Task: estimate the r2SCAN+rVV10 result for monoclinic TaS3 (space group P2_1/m, no. 11) (temp. 300 K).
Answer: median speed (heat carriers along the worst direction) 1.5 km/s and median lifetime (heat carriers along the worst direction) 83 ps

Q: What does mBEEF give for the sodium lutetium selenide NaLuSe2 (space group R-3m, no. 166)?
A: The computed band gap is 2.49 eV.

Q: What does r2SCAN+rVV10 give for CaNb2O4(010) deposited on FeAs2(010)?
A: The work of separation is 1.17 J/m², the shortest distance across is 3.08 Å and the interface dipole is -2.65 eV.

Q: What does rVV10 give for a two-dimensional crystal of neptunium iodide NpI3 (space group Cmcm, no. 63) (2-layer stack)?
A: The cleavage energy is 0.32 J/m².

Q: What does vdW-DF2 give for WZn2Ga (space group P4/mmm)?
A: The lowest optical phonon at the zone centre (negative if imaginary) is 90.76 cm⁻¹.

Task: estimate the HSE06 result for TiZn5 intermetallic (space group Cmmm, no. 65).
Answer: lowest optical phonon at the zone centre (negative if imaginary) 110.9 cm⁻¹

Task: estimate the r2SCAN result for Cr2Pd3Pt3 intermetallic (space group Pmmm, no. 47).
Answer: mean Bader basin volume (Cr) 10.0 Å³, mean Bader basin volume (Pd) 15.2 Å³ and mean Bader basin volume (Pt) 17.7 Å³

Q: What does r2SCAN give for RuAl2 intermetallic (space group I4/mmm, no. 139)?
A: The field gradient Vzz (Ru) is -10.4 ×10²¹ V/m², the field gradient's asymmetry (Ru) is 0.00, the quadrupole coupling size (Ru) is 116 MHz, the highest NQR line (Ru) is 34.8 MHz, the field gradient Vzz (Al) is -1.21 ×10²¹ V/m² and the field gradient's asymmetry (Al) is 0.00.

Task: estimate the r2SCAN + SOC result for the copper mercury tin sulfide Cu2HgSnS4 (space group Pmn2_1, no. 31) (remark: The undoped crystal's own electrons and holes change the coefficient by 10 μV/K or more up to 10¹⁹ per cm³ at 300 K, up to 10²⁰ at 600 K and up to 10²⁰ at 900 K, and the second set's often at heavier doping and lower temperature too. Those values, of which some even have their sign reversed, hang on the gap, and on giving electrons and holes the same relaxation time. r2SCAN usually makes a gap too narrow. HSE06 gives these bands a gap of 0.74 eV).
Answer: undoped Seebeck coefficient (a, 300 K) -72 μV/K, undoped Seebeck coefficient (a, 600 K) -58 μV/K, undoped Seebeck coefficient (a, 900 K) -49 μV/K, undoped Seebeck coefficient (b, 300 K) -76 μV/K, undoped Seebeck coefficient (b, 600 K) -79 μV/K and undoped Seebeck coefficient (b, 900 K) -81 μV/K

Q: What does MACE-MPA-0 (machine-learned potential) give for TaNbW2Mo8 (space group P-1)?
A: The lowest optical phonon at the zone centre (negative if imaginary) is 122.1 cm⁻¹.

Q: What does HSE06 give for the scandium zirconium oxide Sc2Zr2O7 (space group C2/m, no. 12)?
A: The computed smallest direct gap is 6.078 eV.

Task: estimate the HSE06 result for ZnGaAsS (space group R3m).
Answer: least vertical distance from the electrons' band to the next, near its edge, in HSE06, up to 5 eV 0.59 eV

Task: estimate the r2SCAN+rVV10 with HSE06 band edges result for a NdMg2(110) contact on LaCuOSe(100) (remark: this method failed a lab check: a barrier's change between two metals on one substrate; 4f levels left out).
Answer: electron barrier 1.28 eV and hole barrier 1.34 eV

Q: What does r2SCAN give for TaSeO5 (space group P1, no. 1)?
A: The electron Frohlich coupling is 3.78, the electron polaron binding is 253 meV, the electron polaron mass is 3.4 m_e and the mean longitudinal polar phonon is 63 meV.

Q: What does r2SCAN give for LaPdPb intermetallic (space group P-62m, no. 189)?
A: The formation energy is -0.87 eV per atom.

Task: estimate the r2SCAN result for Mg2Au3Al2 intermetallic (space group C2/m, no. 12).
Answer: shear modulus 23.5 GPa, Young's modulus 64.9 GPa, Poisson ratio 0.38, density 9.09 g/cm³, hydrostatic bulk modulus 91.0 GPa and universal anisotropy index 2.3